py-sc-fermi gives β-Ga2O3 (C2/m) (density: 18, kelvin: 300, masses: electron 0.26 hole 7.56) a log₁₀ of the hole density p (cm⁻³) at 300 K of 2.7.